[r2SCAN+rVV10] Pd₃Rb₄Br₁₀ in I4/mmm: energy above hull = 0.0 meV/atom, cohesive energy = 3.03 eV/atom, states at Fermi level = 0.18 per eV per atom, unenhanced Sommerfeld coefficient = 7.3 mJ/(mol K²), density = 4.80 g/cm³
[r²SCAN] In₉Ni₄La₁₁ in Cmmm: energy above hull = 0.0 meV/atom, cohesive energy = 4.06 eV/atom, states at Fermi level = 0.61 per eV per atom, unenhanced Sommerfeld coefficient = 34.6 mJ/(mol K²), density = 7.10 g/cm³
[r²SCAN] LiSc3Ru2 in P4/mmm: energy above hull = 18 meV/atom, cohesive energy = 4.83 eV/atom, states at Fermi level = 0.48 per eV per atom, unenhanced Sommerfeld coefficient = 6.78 mJ/(mol K²), density = 5.07 g/cm³
[r²SCAN] Al₂Mg₄La in Cmmm: energy above hull = 24 meV/atom, cohesive energy = 2.77 eV/atom, states at Fermi level = 0.43 per eV per atom, unenhanced Sommerfeld coefficient = 7.07 mJ/(mol K²), density = 2.90 g/cm³
[r²SCAN] Ru₂NbSc in P4/mmm: energy above hull = 9 meV/atom, cohesive energy = 6.35 eV/atom, states at Fermi level = 0.24 per eV per atom, unenhanced Sommerfeld coefficient = 2.32 mJ/(mol K²), density = 8.80 g/cm³
[r²SCAN] Sn₃La₅N in C2/m: energy above hull = 7 meV/atom, cohesive energy = 4.86 eV/atom, states at Fermi level = 0.27 per eV per atom, unenhanced Sommerfeld coefficient = 5.67 mJ/(mol K²), density = 6.62 g/cm³, formation energy with spin-orbit coupling = -1.065 eV/atom
[r²SCAN] Y4Fe4In in C2/m: energy above hull = 205 meV/atom, cohesive energy = 4.16 eV/atom, states at Fermi level = 0.75 per eV per atom, unenhanced Sommerfeld coefficient = 15.84 mJ/(mol K²), density = 5.91 g/cm³
[r²SCAN] Zr4Co2In5 in P2/m: energy above hull = 0.0 meV/atom, cohesive energy = 4.42 eV/atom, states at Fermi level = 0.34 per eV per atom, unenhanced Sommerfeld coefficient = 8.7 mJ/(mol K²), density = 7.86 g/cm³
[r²SCAN] Os₃RbCs₂O₁₂ in R-3m: energy above hull = 30 meV/atom, cohesive energy = 4.73 eV/atom, states at Fermi level = 0.12 per eV per atom, unenhanced Sommerfeld coefficient = 5.0 mJ/(mol K²), density = 6.38 g/cm³, formation energy with spin-orbit coupling = -1.367 eV/atom
[r²SCAN] Al₃ScY₂ in P4/mmm: energy above hull = 41 meV/atom, cohesive energy = 4.29 eV/atom, states at Fermi level = 0.40 per eV per atom, unenhanced Sommerfeld coefficient = 5.70 mJ/(mol K²), density = 3.83 g/cm³
[r²SCAN] Ni₁₂CrV₃ in P4/mmm: energy above hull = 40 meV/atom, cohesive energy = 4.71 eV/atom, states at Fermi level = 0.77 per eV per atom, unenhanced Sommerfeld coefficient = 29.0 mJ/(mol K²), density = 8.59 g/cm³
[r²SCAN] Zr₂Sc₄N₃S₃ in C2/c: energy above hull = 47 meV/atom, cohesive energy = 6.27 eV/atom, states at Fermi level = 0.26 per eV per atom, unenhanced Sommerfeld coefficient = 7.3 mJ/(mol K²), density = 4.77 g/cm³